DFT results

According to PBEsol+DMFT, CsCl-type RhIn (space group #221) (+0.5% biaxial strain parallel to (110)) has an electronic heat capacity coefficient γ of 4.200 mJ/(mol K²).
At the PBEsol+DMFT level, the (1 1 0) surface of CoPtCuAl5 (space group #99) (6.0 Å thin film) shows an electronic heat capacity coefficient γ of 13.960 mJ/(mol K²).
At the PBEsol+DMFT level, Ni2AgSb (space group #225) (at the lattice parameters of Ni2CuSb) shows an electronic heat capacity coefficient γ of 4.776 mJ/(mol K²).
At the PBEsol+DMFT level, CoCuAgAl2 (space group #63) shows an electronic heat capacity coefficient γ of 82.50 mJ/(mol K²).
At the PBEsol+DMFT level, MoZn (space group #11) shows an electronic heat capacity coefficient γ of 2.358 mJ/(mol K²).
At the PBEsol+DMFT level, Ti2Ge (space group #139) shows an electronic heat capacity coefficient γ of 4.959 mJ/(mol K²).
At the PBEsol+DMFT level, RuSn8 (space group #189) shows an electronic heat capacity coefficient γ of 13.869 mJ/(mol K²).
At the PBEsol+DMFT level, CaPd2AsP3 (space group Imm2) (-1.2% biaxial strain in the (001) plane) shows an electronic heat capacity coefficient γ of 1.540 mJ/(mol K²).
At the PBEsol+DMFT level, NiIr2Cu3 (space group Pmmm) shows an electronic heat capacity coefficient γ of 13.704 mJ/(mol K²).
According to PBEsol+DMFT, Ti8CoPd3 (space group #123) (+3% biaxial strain parallel to (110)) has an electronic heat capacity coefficient γ of 29.89 mJ/(mol K²).
According to PBEsol+DMFT, the (1 1 0) surface of Co2ZnSi (space group #123) (3.8 Å thin film) has an electronic heat capacity coefficient γ of 15.912 mJ/(mol K²).
At the PBEsol+DMFT level, L12 VPt3 shows an electronic heat capacity coefficient γ of 40.52 mJ/(mol K²).
According to PBEsol+DMFT, RhPd3 (space group #139) has an electronic heat capacity coefficient γ of 30.516 mJ/(mol K²).
At the PBEsol+DMFT level, Ba2YMoO6 (space group #225) shows an electronic heat capacity coefficient γ of 23.34 mJ/(mol K²).
According to PBEsol+DMFT, L11 PtPd (space group R-3m) has an electronic heat capacity coefficient γ of 8.352 mJ/(mol K²).
At the PBEsol+DMFT level, CuNbSe3 (space group R-3) shows an electronic heat capacity coefficient γ of 3.775 mJ/(mol K²).